Simulation summary

RhVO4 in P43 by r2SCAN+U -> net magnetic moment 0.00 μB per formula unit